Calculated properties

monoclinic Sr3CoRhO6 (C2/c) / r²SCAN+U / energy separation between the spin-up and spin-down valence band maxima: 0.01 eV / spin splitting between the conduction band edges: 2.36 eV
Ca6AlCr3Si6O24 (C2/c) / r²SCAN+U / energy separation between the spin-up and spin-down valence band maxima: 0.05 eV / spin splitting between the conduction band edges: 0.04 eV
monoclinic Rb2NaNp3S8 (Pc) / r²SCAN+rVV10 / energy separation between the spin-up and spin-down valence band maxima: 0.76 eV / spin splitting between the conduction band edges: 1.04 eV
tetragonal Cs2NiBr5 (I4mm) / r²SCAN+U+rVV10 / energy separation between the spin-up and spin-down valence band maxima: 0.03 eV / spin splitting between the conduction band edges: 1.53 eV
Li2NiCoF6 (R3) / r²SCAN+U / energy separation between the spin-up and spin-down valence band maxima: 0.75 eV / spin splitting between the conduction band edges: 0.26 eV
monoclinic CrBrCl2 (C2/m) / r²SCAN+U+rVV10 / energy separation between the spin-up and spin-down valence band maxima: 0.50 eV / spin splitting between the conduction band edges: 1.08 eV
LiCuP3O9 (P-1) / r²SCAN+U / energy separation between the spin-up and spin-down valence band maxima: 0.02 eV / spin splitting between the conduction band edges: 3.14 eV
In2PaBr6 (P21/c) / r²SCAN+rVV10 / energy separation between the spin-up and spin-down valence band maxima: 1.32 eV / spin splitting between the conduction band edges: 0.43 eV
rhombohedral K4Ce3BiSe8 (R-3m) / r²SCAN+rVV10 / energy separation between the spin-up and spin-down valence band maxima: 0.03 eV / spin splitting between the conduction band edges: 0.07 eV
monoclinic K2PuBr2Cl4 (C2/m) / r²SCAN+U / energy separation between the spin-up and spin-down valence band maxima: 0.38 eV / spin splitting between the conduction band edges: 1.09 eV
triclinic Fe5Nb(PO4)6 (P1) / r²SCAN+U / energy separation between the spin-up and spin-down valence band maxima: 0.45 eV / spin splitting between the conduction band edges: 0.19 eV
orthorhombic Cs2KPtO2 (Pnnm) / r²SCAN+rVV10 / energy separation between the spin-up and spin-down valence band maxima: 0.28 eV / spin splitting between the conduction band edges: 1.20 eV
monoclinic Pb2Cu10O4(SeO3)4Cl7 (Cm) / r²SCAN+U+rVV10 / energy separation between the spin-up and spin-down valence band maxima: 0.09 eV / spin splitting between the conduction band edges: 0.09 eV
trigonal Ba4Cr2TaS9 (P321) / r²SCAN / energy separation between the spin-up and spin-down valence band maxima: 1.36 eV / spin splitting between the conduction band edges: 0.04 eV
monoclinic Na4AgTeO6 (C2/c) / r²SCAN / energy separation between the spin-up and spin-down valence band maxima: 0.72 eV / spin splitting between the conduction band edges: 1.35 eV
trigonal NaTlUCl6 (P-31c) / r²SCAN+U / energy separation between the spin-up and spin-down valence band maxima: 0.76 eV / spin splitting between the conduction band edges: 0.92 eV